* X2-lutetium monosilicate (C2/c), temp. 300 K: r2SCAN meta-GGA lattice thermal conductivity within one 100 nm grain (a) 2.4 W/(m K), lattice thermal conductivity within one 100 nm grain (b) 2.6 W/(m K), lattice thermal conductivity within one 100 nm grain (c) 2.3 W/(m K)